compound; symmetry; system; functional; remark; Eb of one added H atom [eV]; excess volume of the cell with one added H atom over the pristine cell [Å^3]; change in the cell's net magnetic moment due to a single hydrogen interstitial [μB]
Y4MgNi4; Immm; interstitial H; r2SCAN; -; 0.56; 4.5; 0.00
orthorhombic NdCoAl4; Pmma; H interstitial (H_{i}); r2SCAN; 4f moments left out; -0.29; 2.3; 0.00
tetragonal LuCo2B2C; I4/mmm; H interstitial (H_{i}); r2SCAN; -; -0.32; 0.5; 1.01
tetragonal Pd3Tl; I4/mmm; H interstitial (H_{i}); r2SCAN; -; 0.57; 2.3; 0.00
orthorhombic HoNiAl4; Cmcm; H interstitial (H_{i}); r2SCAN; 4f moments left out; -0.24; 2.1; 0.00
Ti6Ni16Si7 G-phase; -; H interstitial (H_{i}); r2SCAN; -; 0.79; 0.1; 0.00